Calculated properties

Within r2SCAN+rVV10 shifted to the HSE06 gap, monoclinic strontium actinium protactinium arsenide Sr$_2$AcPaAs$_4$ [P2/m, #10] is found to have a calculated onset above band gap of 0.27 eV, an onset of direct absorption at 10 per μm of 1.42 eV, a direct absorption at 589 nm of 37 per μm and an efficiency of an ideal solar cell 0.5 μm thick by direct absorption of 18.1 %.
Within r2SCAN+U+rVV10 shifted to the HSE06 gap, monoclinic cesium manganese chloride CsMnCl$_4$ [C2/m, #12] is found to have a calculated onset above band gap of 0.14 eV, an onset of direct absorption at 10 per μm of 2.50 eV, a direct absorption at 589 nm of 0.00 per μm and an efficiency of an ideal solar cell 0.5 μm thick by direct absorption of 15.5 %.
monoclinic barium tin phosphide Ba$_3$Sn$_2$P$_4$ [P2$_1$/c, #14] was studied in r2SCAN+rVV10 shifted to the HSE06 gap, where its calculated onset above band gap equals 0.38 eV, its onset of direct absorption at 10 per μm equals 2.08 eV, its direct absorption at 589 nm equals 11 per μm and its efficiency of an ideal solar cell 0.5 μm thick by direct absorption equals 24.0 %.
tetragonal cesium lead cadmium oxide Cs$_2$PbCdO$_4$ [I$\bar{4}$, #82] was studied in r2SCAN shifted to the HSE06 gap, where its calculated onset above band gap equals 0.03 eV, its onset of direct absorption at 10 per μm equals 2.98 eV, its direct absorption at 589 nm equals 0.00 per μm and its efficiency of an ideal solar cell 0.5 μm thick by direct absorption equals 14.4 %.
Within r2SCAN shifted to the HSE06 gap, orthorhombic strontium germanide SrGe$_2$ [Pnma, #62] is found to have a calculated onset above band gap of 0.33 eV, an onset of direct absorption at 10 per μm of 1.52 eV, a direct absorption at 589 nm of 34 per μm and an efficiency of an ideal solar cell 0.5 μm thick by direct absorption of 20.5 %.
tetragonal ordered Sn$_{0.8}$Ge$_{0.2}$Se [I4, #79] was studied in r2SCAN+rVV10 shifted to the HSE06 gap, where its calculated onset above band gap equals 0.01 eV, its onset of direct absorption at 10 per μm equals 0.60 eV, its direct absorption at 589 nm equals 80 per μm and its efficiency of an ideal solar cell 0.5 μm thick by direct absorption equals 15.9 %.
Sr2MnSnSe5 [Cmc21] was studied in r2SCAN+rVV10 shifted to the HSE06 gap, where its calculated onset above band gap equals 0.05 eV, its onset of direct absorption at 10 per μm equals 2.13 eV, its direct absorption at 589 nm equals 9.7 per μm and its efficiency of an ideal solar cell 0.5 μm thick by direct absorption equals 21.7 %.
triclinic manganese iron oxide Mn$_5$Fe$_4$O$_{12}$ [P$\bar{1}$, #2] was studied in r2SCAN+U shifted to the HSE06 gap, where its calculated onset above band gap equals 0.15 eV, its onset of direct absorption at 10 per μm equals 2.78 eV, its direct absorption at 589 nm equals 4.4 per μm and its efficiency of an ideal solar cell 0.5 μm thick by direct absorption equals 21.3 %.
monoclinic lithium strontium bismuth sulfide LiSrBiS$_3$ [P2$_1$/m, #11] was studied in r2SCAN shifted to the HSE06 gap, where its calculated onset above band gap equals 0.15 eV, its onset of direct absorption at 10 per μm equals 3.23 eV, its direct absorption at 589 nm equals 0.00 per μm and its efficiency of an ideal solar cell 0.5 μm thick by direct absorption equals 8.3 %.
BaAs2S4 [P1] was studied in r2SCAN+rVV10 shifted to the HSE06 gap, where its calculated onset above band gap equals 0.18 eV, its onset of direct absorption at 10 per μm equals 3.32 eV, its direct absorption at 589 nm equals 0.00 per μm and its efficiency of an ideal solar cell 0.5 μm thick by direct absorption equals 5.9 %.
Within r2SCAN shifted to the HSE06 gap, rhombohedral sodium silver arsenide Na$_3$Ag$_3$As$_2$ [R$\bar{3}$m, #166] is found to have a calculated onset above band gap of 0.26 eV, an onset of direct absorption at 10 per μm of 1.58 eV, a direct absorption at 589 nm of 43 per μm and an efficiency of an ideal solar cell 0.5 μm thick by direct absorption of 20.1 %.
monoclinic sodium magnesium technetium oxide Na$_3$Mg$_2$TcO$_6$ [C2/m, #12] was studied in r2SCAN shifted to the HSE06 gap, where its calculated onset above band gap equals 0.03 eV, its onset of direct absorption at 10 per μm equals 1.67 eV and its efficiency of an ideal solar cell 0.5 μm thick by direct absorption equals 19.8 %.
orthorhombic cesium strontium aluminum selenide CsSrAlSe$_3$ [Cmcm, #63] was studied in r2SCAN+rVV10 shifted to the HSE06 gap, where its calculated onset above band gap equals 0.61 eV, its onset of direct absorption at 10 per μm equals 4.59 eV, its direct absorption at 589 nm equals 0.00 per μm and its efficiency of an ideal solar cell 0.5 μm thick by direct absorption equals 4.9 %.
Within r2SCAN shifted to the HSE06 gap, orthorhombic sodium actinium palladium oxide NaAcPdO$_3$ [Immm, #71] is found to have a calculated onset above band gap of 0.98 eV, an onset of direct absorption at 10 per μm of 3.08 eV, a direct absorption at 589 nm of 0.00 per μm and an efficiency of an ideal solar cell 0.5 μm thick by direct absorption of 6.1 %.
orthorhombic ordered Cd$_{0.5}$Zn$_{0.5}$Se [Pnma, #62] was studied in r2SCAN+rVV10 shifted to the HSE06 gap, where its calculated onset above band gap equals 0.37 eV, its onset of direct absorption at 10 per μm equals 3.18 eV, its direct absorption at 589 nm equals 3.1 per μm and its efficiency of an ideal solar cell 0.5 μm thick by direct absorption equals 18.9 %.
Within r2SCAN+rVV10 shifted to the HSE06 gap, monoclinic Sr$_6$P$_2$NBr$_3$ [C2/m, #12] is found to have a calculated onset above band gap of 0.17 eV, an onset of direct absorption at 10 per μm of 2.85 eV, a direct absorption at 589 nm of 0.00 per μm and an efficiency of an ideal solar cell 0.5 μm thick by direct absorption of 11.6 %.
Within r2SCAN+rVV10 shifted to the HSE06 gap, monoclinic rubidium bismuth neptunium sulfide Rb$_3$Bi$_2$NpS$_6$ [C2/m, #12] is found to have a calculated onset above band gap of 0.49 eV, an onset of direct absorption at 10 per μm of 4.02 eV, a direct absorption at 589 nm of 0.00 per μm and an efficiency of an ideal solar cell 0.5 μm thick by direct absorption of 10.4 %.
C12H7ClFN3 [P-1] was studied in r2SCAN+rVV10 shifted to the HSE06 gap, where its calculated onset above band gap equals 0.08 eV, its onset of direct absorption at 10 per μm equals 3.39 eV, its direct absorption at 589 nm equals 0.00 per μm and its efficiency of an ideal solar cell 0.5 μm thick by direct absorption equals 2.1 %.
PtI2Cl2 [Cmmm] was studied in r2SCAN+rVV10 shifted to the HSE06 gap, where its calculated onset above band gap equals 0.33 eV, its onset of direct absorption at 10 per μm equals 2.13 eV, its direct absorption at 589 nm equals 9.0 per μm and its efficiency of an ideal solar cell 0.5 μm thick by direct absorption equals 22.1 %.
Within r2SCAN+rVV10 shifted to the HSE06 gap, orthorhombic barium magnesium arsenide Ba$_2$MgAs$_2$ [Cmc2$_1$, #36] is found to have a calculated onset above band gap of 0.20 eV, an onset of direct absorption at 10 per μm of 2.30 eV, a direct absorption at 589 nm of 4.7 per μm and an efficiency of an ideal solar cell 0.5 μm thick by direct absorption of 24.9 %.
AgZn2AlTe4 [I-42m] was studied in r2SCAN+rVV10 shifted to the HSE06 gap, where its calculated onset above band gap equals 0.09 eV, its onset of direct absorption at 10 per μm equals 3.06 eV, its direct absorption at 589 nm equals 0.28 per μm and its efficiency of an ideal solar cell 0.5 μm thick by direct absorption equals 18.2 %.
LiTl2PaTe4 [P2/m] was studied in r2SCAN+rVV10 shifted to the HSE06 gap, where its calculated onset above band gap equals 0.66 eV, its onset of direct absorption at 10 per μm equals 2.12 eV, its direct absorption at 589 nm equals 9.5 per μm and its efficiency of an ideal solar cell 0.5 μm thick by direct absorption equals 15.7 %.
Within r2SCAN+U shifted to the HSE06 gap, La2CoIrO6 [P21/c] is found to have a calculated onset above band gap of 0.08 eV, an onset of direct absorption at 10 per μm of 1.55 eV, a direct absorption at 589 nm of 3.2 per μm and an efficiency of an ideal solar cell 0.5 μm thick by direct absorption of 26.4 %.
Within r2SCAN shifted to the HSE06 gap, tetragonal potassium barium plutonium oxide K$_2$BaPu$_2$O$_7$ [I4/mmm, #139] is found to have a calculated onset above band gap of 0.30 eV, an onset of direct absorption at 10 per μm of 3.17 eV, a direct absorption at 589 nm of 0.00 per μm and an efficiency of an ideal solar cell 0.5 μm thick by direct absorption of 7.1 %.
Zn2GeSiAs4 [I-4] was studied in r2SCAN shifted to the HSE06 gap, where its calculated onset above band gap equals 0.22 eV, its onset of direct absorption at 10 per μm equals 2.38 eV, its direct absorption at 589 nm equals 4.2 per μm and its efficiency of an ideal solar cell 0.5 μm thick by direct absorption equals 25.2 %.
trigonal rubidium zinc ruthenium chloride RbZnRuCl$_6$ [P312, #149] was studied in r2SCAN+rVV10 shifted to the HSE06 gap, where its calculated onset above band gap equals 0.03 eV, its onset of direct absorption at 10 per μm equals 3.94 eV, its direct absorption at 589 nm equals 2.3 per μm and its efficiency of an ideal solar cell 0.5 μm thick by direct absorption equals 11.4 %.
Within r2SCAN+U shifted to the HSE06 gap, monoclinic CoGeAsO$_6$ [C2/c, #15] is found to have a calculated onset above band gap of 0.12 eV, an onset of direct absorption at 10 per μm of 2.47 eV, a direct absorption at 589 nm of 0.00 per μm and an efficiency of an ideal solar cell 0.5 μm thick by direct absorption of 15.5 %.
Li₃Sr₂USe₆ [C2/m, #12] was studied in r2SCAN+rVV10 shifted to the HSE06 gap, where its calculated onset above band gap equals 0.23 eV, its onset of direct absorption at 10 per μm equals 2.65 eV, its direct absorption at 589 nm equals 0.00 per μm and its efficiency of an ideal solar cell 0.5 μm thick by direct absorption equals 13.8 %.
CePdCl6 [P-1] was studied in r2SCAN+rVV10 shifted to the HSE06 gap, where its calculated onset above band gap equals 0.08 eV, its onset of direct absorption at 10 per μm equals 2.43 eV, its direct absorption at 589 nm equals 4.4 per μm and its efficiency of an ideal solar cell 0.5 μm thick by direct absorption equals 21.9 %.
orthorhombic lithium gallium arsenide Li$_3$GaAs$_2$ [Ibam, #72] was studied in r2SCAN shifted to the HSE06 gap, where its calculated onset above band gap equals 1.39 eV, its onset of direct absorption at 10 per μm equals 2.37 eV, its direct absorption at 589 nm equals 1.3 per μm and its efficiency of an ideal solar cell 0.5 μm thick by direct absorption equals 5.8 %.
Cu3PO4 [P-3m1] was studied in r2SCAN shifted to the HSE06 gap, where its calculated onset above band gap equals 0.53 eV, its onset of direct absorption at 10 per μm equals 2.92 eV, its direct absorption at 589 nm equals 0.00 per μm and its efficiency of an ideal solar cell 0.5 μm thick by direct absorption equals 9.5 %.
HgTlAt [P4/nmm] was studied in r2SCAN shifted to the HSE06 gap with spin–orbit coupling, where its calculated onset above band gap equals 0.81 eV, its onset of direct absorption at 10 per μm equals 1.57 eV, its direct absorption at 589 nm equals 46 per μm and its efficiency of an ideal solar cell 0.5 μm thick by direct absorption equals 7.7 %.